Computed values

| crystal | functional | interface energy per unit area [J m-2] |
|---|---|---|
| Ba deposited on GaN(10-10) | DFT-r2SCAN | 0.30 |
| Ba deposited on Cd2SeTe(001) | DFT-r2SCAN | -4.68 |
| Rh deposited on ZnO(000-1) | DFT-r2SCAN | 2.00 |
| NbSi2 on AlSb(001) | DFT-r2SCAN | 1.56 |
| Rh deposited on AlGaSb2(001) | DFT-r2SCAN | -1.59 |
| WSi2 on GaP(001) | DFT-r2SCAN | 1.85 |
| Yb3Si5 deposited on AlN(0001) | DFT-r2SCAN | 1.30 |
| CaMg2 deposited on AlGaN2(0001) | DFT-r2SCAN | 0.43 |
| RhO2 deposited on Ge(110) | DFT-r2SCAN | -2.88 |
| Ni3B on ZnO(10-10) | DFT-r2SCAN | 1.84 |
| Be on H-terminated diamond(111) | DFT-r2SCAN | 0.60 |
| CoSi2 on Si(001), with segregated Zr | DFT-r2SCAN | 0.89 |
| Zr2Ag deposited on Si(100) | DFT-r2SCAN | -1.32 |
| Ti3AlC2 deposited on CdS(0001) | DFT-r2SCAN | -2.33 |
| TiN on CdTe(001) | DFT-r2SCAN | 1.19 |
| La deposited on diamond(111) | DFT-r2SCAN | 2.09 |